Within PBEsol, tetragonal WCu [P4/nmm, no. 129] is found to have an entropy at 298.15 K of 70.66 J/(mol K).
trigonal AlBNP [P3m1, no. 156] was studied in PBEsol, where its entropy at 298.15 K equals 45.48 J/(mol K).
TaMo2 [I4/mmm] was studied in PBEsol, where its entropy at 298.15 K equals 89.34 J/(mol K).
Within PET-OMAD-S (machine-learned potential), tetragonal ScAg$_{2}$ [I4/mmm, no. 139] is found to have an entropy at 298.15 K of 113.22 J/(mol K).
Within PET-OMAD-S (machine-learned potential), AlB2-type TiB$_{2}$ [P6/mmm, no. 191] (at 7.5 GPa) is found to have an entropy at 298.15 K of 26.259 J/(mol K). Experiment gives TiB2 (P6/mmm) at ambient pressure a standard entropy of 28.5 J/(mol K) (298.15 K).
hexagonal CdSe was studied in PET-OMAD-S (machine-learned potential), where its entropy at 298.15 K equals 87.06 J/(mol K). As measured, it has a standard entropy of 86.5 J/(mol K) (wurtzite (α), 298.15 K).
trigonal MoHfC$_{2}$ [P-3m1, no. 164] was studied in PET-OMAD-S (machine-learned potential), where its entropy at 298.15 K equals 87.76 J/(mol K).
Within PET-OMAD-S (machine-learned potential), hexagonal MgPt [P-6m2, no. 187] is found to have an entropy at 298.15 K of 73.36 J/(mol K).
hcp Re [P63/mmc] (at 4 GPa) was studied in PBEsol, where its entropy at 298.15 K equals 35.99 J/(mol K). When Re (P63/mmc) at ambient pressure is measured, the standard entropy is 36.9 J/(mol K) (298 K).
trigonal SnSi$_{2}$ [P3m1, no. 156] was studied in PBEsol, where its entropy at 298.15 K equals 83.16 J/(mol K).
Within PET-OMAD-S (machine-learned potential), tetragonal Ta$_{3}$TiC$_{4}$ [P4/mmm, no. 123] is found to have an entropy at 298.15 K of 156.24 J/(mol K).
Within PET-OMAD-S (machine-learned potential), AlB2-type ScB$_{2}$ (at 5 GPa) is found to have an entropy at 298.15 K of 33.42 J/(mol K).
tetragonal ZrSiS [P4/nmm, no. 129] was studied in PET-OMAD-S (machine-learned potential), where its entropy at 298.15 K equals 69.72 J/(mol K).
Within PBEsol, tetragonal GaAlN$_{2}$ [P4/mmm, no. 123] is found to have an entropy at 298.15 K of 60.24 J/(mol K).
Within PBEsol, trigonal SrCd$_{2}$As$_{2}$ [P-3m1, no. 164] is found to have an entropy at 298.15 K of 208.40 J/(mol K).
Within PBEsol, tetragonal TaNbB$_{2}$ [P4/mmm, no. 123] is found to have an entropy at 298.15 K of 68.04 J/(mol K).
hexagonal VAs [P6$_{3}$/mmc, no. 194] was studied in PET-OMAD-S (machine-learned potential), where its entropy at 298.15 K equals 52.20 J/(mol K).
gamma-MoC (at 2.5 GPa) was studied in PBEsol, where its entropy at 298.15 K equals 25.96 J/(mol K). Experiment gives MoC (phase not stated) at ambient pressure a standard entropy of 36.7 J/(mol K) (298.15 K).
hexagonal CdPt [P-6m2, no. 187] was studied in PBEsol, where its entropy at 298.15 K equals 86.36 J/(mol K).
Within PET-OMAD-S (machine-learned potential), trigonal GeSi$_{2}$ [P3m1, no. 156] is found to have an entropy at 298.15 K of 72.48 J/(mol K).
Within PBEsol, NiAs-type TiS is found to have an entropy at 298.15 K of 42.88 J/(mol K). Experimentally, it has a standard entropy of 13.5 cal/(mol K) (298 K).
Within PBEsol, NiAs-type TiAs is found to have an entropy at 298.15 K of 57.90 J/(mol K).
trigonal Zn$_{2}$STe [P3m1, no. 156] was studied in PBEsol, where its entropy at 298.15 K equals 144.32 J/(mol K).
Within PBEsol, breithauptite (NiSb) [P63/mmc] is found to have an entropy at 298.15 K of 70.40 J/(mol K). Measurements on it find a standard entropy of 78.3 J/(mol K) (γ, 298 K).